{"compound": "hafnium zirconium oxide (HfZr2O6)", "space_group": "No. 61", "method": "r²SCAN", "density [g/cm³]": 7.19, "energy above competing phases [meV/atom]": 10, "cohesive energy [eV/atom]": 7.62}
{"compound": "ordered Ta0.125Nb0.875N", "space_group": "No. 187", "method": "r²SCAN", "density [g/cm³]": 9.194, "mean distance to the nearest neighbour [Å]": 2.203, "lattice constant a [Å]": 5.935, "lattice constant c [Å]": 5.585, "mean distance from Nb to its 6 nearest neighbours [Å]": 2.212, "mean distance from Ta to its 6 nearest neighbours [Å]": 2.196}
{"compound": "GeS2", "space_group": "No. 122", "method": "r²SCAN", "density [g/cm³]": 3.13, "energy above competing phases [meV/atom]": 7, "cohesive energy [eV/atom]": 3.66, "experiment": "GeS2 (phase not stated): density 3.01 g/cm³, cohesive energy 3.63 eV per atom (heats of formation)"}
{"compound": "magnesium beryllium oxide (MgBe3O4)", "space_group": "No. 215", "method": "r²SCAN", "density [g/cm³]": 3.00, "energy above competing phases [meV/atom]": 176, "cohesive energy [eV/atom]": 5.86}
{"compound": "niobium vanadium nitride (Nb2VN3)", "space_group": "No. 164", "method": "GGA-PBEsol", "density [g/cm³]": 7.81, "energy above competing phases [meV/atom]": 75, "states at Fermi level [per eV per atom]": 0.35}
{"compound": "amorphous silicon aluminum tantalum oxynitride (Al/(Si+Al+Ta) = 0.21, Ta/(Si+Al+Ta) = 0.15, N/(N+O) = 0.38)", "method": "a learned potential", "density [g/cm³]": 3.686, "number density [atoms/nm³]": 77.559, "mean coordination of the cations": 4.208}
{"compound": "Sn3O2", "space_group": "Cmme", "method": "r²SCAN+rVV10", "density [g/cm³]": 6.87, "energy above competing phases [meV/atom]": 171, "cohesive energy [eV/atom]": 4.22, "states at Fermi level [per eV per atom]": 0.20}
{"compound": "CuAl2SiTe6", "space_group": "C2", "method": "r²SCAN+rVV10", "density [g/cm³]": 4.98, "energy above competing phases [meV/atom]": 24, "cohesive energy [eV/atom]": 3.44}
{"compound": "Sc8MoB12O3", "space_group": "No. 164", "method": "r²SCAN", "density [g/cm³]": 4.35, "cohesive energy [eV/atom]": 6.48, "states at Fermi level [per eV per atom]": 0.31}
{"compound": "Al4CON2", "space_group": "No. 121", "method": "r²SCAN", "density [g/cm³]": 3.16, "energy above competing phases [meV/atom]": 73, "cohesive energy [eV/atom]": 5.80}
{"compound": "Pd3Pt3Cu4 intermetallic", "space_group": "No. 10", "system": "1 + 1 superlattice", "method": "r²SCAN", "density [g/cm³]": 13.93, "mean distance to the nearest neighbour [Å]": 2.583, "lattice constant a [Å]": 4.704, "lattice constant b [Å]": 2.709, "lattice constant c [Å]": 10.97, "β of the conventional cell [°]": 98.71}
{"compound": "Y4C5", "space_group": "Pbam", "method": "r²SCAN+rVV10", "density [g/cm³]": 4.81, "energy above competing phases [meV/atom]": 3, "cohesive energy [eV/atom]": 6.70, "states at Fermi level [per eV per atom]": 0.35}